Simulation summary

- cubic RuWMo2 in #225, on the lattice of NbWMo2: PBEsol average nearest-neighbor distance ⟨dNN⟩ 2.742 Å, average distance from the Ru site to its 8 nearest neighbors 2.742 Å
- hexagonal La2O3 in P-3m1, +1% uniaxial strain along [11-20], other dimensions held: PBEsol average nearest-neighbor distance ⟨dNN⟩ 2.424 Å, minimum distance from O to its nearest neighbors 2.357 Å, maximum first-shell bond length around oxygen 2.716 Å